Calculated properties

Crystal  Symmetry  Method  Result
rhombohedral YMn2Zn  R3m  DFT (PBEsol)  conventional cell volume (hexagonal axes, 12 atoms) 198.7 Å³
CsCl-type ScRh  -  hybrid DFT (HSE06)  unit cell volume (2 atoms) 32.94 Å³
orthorhombic LaAu3  Cmcm  DFT (r2SCAN)  cell volume V 357.9 Å³; number of formula units Z 4; volume per atom 22.37 Å³
tetragonal SrRu2GeP  I4mm  DFT (LDA)  cell volume V 174.7 Å³; number of atoms in the cell 10; volume per atom 17.47 Å³
monoclinic KNa5H4F2  C2/m  r²SCAN+rVV10  unit-cell volume 343.4 Å³; number of formula units Z 2
TaSiC2  P3m1  DFT (PBEsol)  cell volume V (Z = 5) 243.5 Å³
Na2ScInCl6  R3  MACE-MPA-0 (machine-learned potential)  conventional cell volume (hexagonal axes) 1709 Å³; number of atoms in the cell 60
orthorhombic TlGaPAs  Pmm2  r²SCAN+D3(BJ)  volume of the unit cell (Z = 1) 98.77 Å³